With HSE06 hybrid DFT, we obtain for substitutional Ge on the Al site (9-fold site) in La₃NiAl₅ (P31m, trigonal) (substituted fraction x = 1/15) a density of states N(E) averaged over approximately EF ± 0.4 eV of 0.413 states/eV per atom. With r2SCAN meta-GGA, we obtain for Au substituting for Ag (7-fold site) in LaAg8Te6 (R-3) (1 in 16) a density of states N(E) averaged over approximately EF ± 0.4 eV of 0.391 states/eV per atom. With SOGGA, we obtain for Pb4Ge7C5 (Pm) a density of states N(E) averaged over approximately EF ± 0.4 eV of 0.286 states/eV per atom. Calculations on MgNi2Sb (Immm) with BLYP yield a density of states N(E) averaged over approximately EF ± 0.4 eV of 0.567 states/eV per atom. With r2SCAN+SOC, we obtain for Sc4ZrN4 (I4/m) a density of states N(E) averaged over approximately EF ± 0.4 eV of 0.335 states/eV per atom. With OFR2, we obtain for SnGeSi₄ (P3̄m1, trigonal) a density of states N(E) averaged over approximately EF ± 0.4 eV of 0.102 states/eV per atom. With r2SCAN meta-GGA, we obtain for Hf₂Ta₂WRu (P4/mmm, tetragonal) (superlattice period 1 + 1) a density of states N(E) averaged over approximately EF ± 0.4 eV of 0.892 states/eV per atom. With r2SCAN meta-GGA, we obtain for Hf₅BSn₃ (P6₃/mcm, hexagonal) a density of states N(E) averaged over approximately EF ± 0.4 eV of 0.498 states/eV per atom.